Simulation summary

## VTeSe₄ (P1̄)
rVV10 results
unit cell volume (Z = 2): 303.5 Å³

## LiCd₂AlSe₄ (I4̄2m)
r2SCAN+D3(BJ) results
unit cell volume (16 atoms): 408.1 Å³
volume per atom: 25.51 Å³

## Ti₅Mn₄Cu (P4/mmm)
r²SCAN results
unit cell volume (10 atoms): 137.3 Å³

## ordered Sn₀.₄Ge₀.₆Se₀.₂Te₀.₈ (R3m)
HSE results
unit cell volume (hexagonal axes, 30 atoms): 860.4 Å³
volume per atom: 28.68 Å³

## Tl2ThSnS4 (P2/m)
OFR2 results
unit cell volume: 217.8 Å³
number of formula units Z: 1
volume per atom: 27.23 Å³

## Fe₃VO₄(OH)₄ (Cm)
r2SCAN+U results
unit cell volume: 298.9 Å³
number of atoms in the cell: 32
volume per atom: 9.340 Å³

## AgGaGeSeS₃ (P1)
GGA-PBEsol results
unit cell volume: 158.9 Å³
number of formula units Z: 1

## IrCoGa₂ (P4/mmm)
PET-OMat-S (machine-learned potential) results
unit cell volume: 52.59 Å³
number of atoms in the cell: 4
volume per atom: 13.15 Å³

## WC-type molybdenum phosphide
MACE-MPA-0 (machine-learned potential) results
unit cell volume (Z = 1): 28.38 Å³

## Cu32Cd15PdO64 (P1)
r2SCAN+U results
unit cell volume (Z = 1): 1191 Å³

## ordered SnS₀.₅Se₀.₅ (Pmc2₁)
rev-vdW-DF2 results
unit cell volume: 208.9 Å³
number of atoms in the cell: 8

## FeCrO3 (P21/c)
r2SCAN+U results
unit cell volume: 198.6 Å³
number of formula units Z: 4
volume per atom: 9.930 Å³